Computed values

| compound | space group | system | theory | remark | result |
|---|---|---|---|---|---|
| monoclinic Mn-Pd-Pt compound Mn2Pd6Pt | C2/m | - | r2SCAN | - | elastic stiffness constant C46 -0.8 GPa |
| monoclinic actinium nitride (AcN2) | C2/c | - | r2SCAN | - | rigidity modulus 43.0 GPa; Young modulus 113 GPa; Poisson's coefficient ν 0.32; D_calc 8.76 g/cm3; B 102 GPa; universal anisotropy index (5G_V/G_R + K_V/K_R − 6) 1.8 |
| monoclinic AsSe4Te | C2/m | (111) facet | r²SCAN+rVV10 | - | E_surf 0.28 J m-2 |
| orthorhombic La-Cu-Ga compound La2CuGa3 | Fmmm | - | r2SCAN | - | real part of the relative permittivity at 633 nm 3.5; imaginary part of the dielectric constant at a wavelength of 633 nm 13 |
| delta-gallium monoselenide | - | - | r²SCAN+SOC | - | intrinsic carrier density at 900 K 8.6e+15 per cm³ |
| ErPdGa | Pnma | - | r2SCAN | - | formation energy -0.96 eV/atom |
| tetragonal Mn-Ir-Al compound MnIrAl2 | P4/mmm | - | r2SCAN | - | V/N 13.6 Å³/atom |
| AlSiO3 | P-31m | - | r2SCAN | - | V/N 10.7 Å³/atom |
| Sc9GaAl2 | P4/mmm | - | r2SCAN | - | interstitial electron count per f.u. 1.22 |
| tetragonal Ta-Rh-Pt compound Ta5Rh4Pt | P4/mmm | - | r2SCAN | - | bulk modulus B_0 258 GPa |
| film of cubic PrH2(111) on rhombohedral KNdTe2(0001), fit 2 | - | - | r²SCAN+rVV10 with HSE06 band edges | this method failed a lab check: a barrier's change between two metals on one substrate; 4f levels left out | φ_Bn 1.33 eV; φ_Bp 0.263 eV |
| CdC4N2H4Cl2 | C2/m | - | r²SCAN+rVV10 and r²SCAN | - | electron Fröhlich parameter α_e 3.67; electron-polaron binding energy E_b 101 meV; effective mass of the electron polaron 4.0 mₑ; mean longitudinal optical phonon energy 26 meV |